compound	space group	method	result
LiLuSi2N4	No. 82	r²SCAN	unit-cell volume 172.3 Å³; number of formula units Z 2; volume per atom 10.77 Å³
AuCu3-type ScGa3	-	GGA-PBE	unit-cell volume (Z = 1) 70.14 Å³; volume per atom 17.54 Å³
NbFeNiAs	No. 63	r2SCAN+rVV10	unit cell volume (160 atoms) 2269 Å³; volume per atom 14.18 Å³
Cs4Pr3DyS8	No. 166	r2SCAN+rVV10	cell volume V (hexagonal axes, 48 atoms) 1474 Å³
Mg2PtGe	No. 194	r²SCAN	cell volume V 140.9 Å³; number of atoms in the cell 8; volume per atom 17.61 Å³
K2NiF4-type Rb2MgF4	-	r²SCAN	volume of the conventional unit cell 226.4 Å³; number of atoms in the cell 14
1T-tantalum disulfide	-	r2SCAN+D3(BJ)	conventional cell volume 57.95 Å³; number of atoms in the cell 3
CuSnAsTe	No. 160	GGA-PBEsol	cell volume (hexagonal axes, Z = 3) 320.0 Å³; volume per atom 26.67 Å³
NaMgSb	No. 129	HSEsol	cell volume V (Z = 2) 162.1 Å³; volume per atom 27.02 Å³
ScTaSbP	P-6m2	GGA-PBEsol	unit-cell volume 313.0 Å³; number of atoms in the cell 16
Cd2SSe	P4/mmm	r²SCAN	volume of the conventional unit cell 86.59 Å³; number of formula units Z 1; volume per atom 21.65 Å³
KTlI2	R-3m	N12	unit cell volume (hexagonal axes, Z = 3) 534.9 Å³
EuPd2Si2	No. 139	HSE	volume of the unit cell 180.5 Å³; number of atoms in the cell 10
BAlN2	No. 166	GGA-PBEsol	cell volume (hexagonal axes) 81.49 Å³; number of atoms in the cell 12
wurtzite cadmium telluride	-	r²SCAN	unit cell volume (Z = 2) 141.2 Å³; volume per atom 35.29 Å³
SrRuZnH6	R3m	r2SCAN+D3(BJ)+SOC	cell volume V (hexagonal axes, 27 atoms) 285.4 Å³
MgScTi4Co6	No. 139	GGA-PBEsol	cell volume (24 atoms) 314.3 Å³
Ho5CuS4	No. 87	r²SCAN	unit cell volume 420.0 Å³; number of atoms in the cell 20
V2ReC	No. 194	r²SCAN	conventional cell volume (Z = 2) 92.72 Å³
NaLiHg2I6	Cm	GGA-PBEsol	volume of the conventional unit cell 734.6 Å³; number of atoms in the cell 20
W2Mo3	No. 69	PET-MAD-S 1.6 (machine-learned potential)	volume of the unit cell 317.6 Å³; number of formula units Z 4
Ba2MgCaSe4	P2/m	r²SCAN	unit-cell volume 236.8 Å³; number of formula units Z 1
defect chalcopyrite zinc gallium telluride	-	r2SCAN+rVV10	volume of the unit cell (14 atoms) 421.1 Å³; volume per atom 30.08 Å³
HfWTi2C4	No. 12	r²SCAN	unit cell volume 171.1 Å³; number of atoms in the cell 16; volume per atom 10.69 Å³